{"compound": "Ru5Si3", "space_group": "Pbam, no. 55", "system": "spin-orbit: if heavy", "method": "anisotropic Eliashberg theory in r²SCAN", "Tc (anisotropic Eliashberg, r2SCAN, any SOC correction included) [K]": 5.4}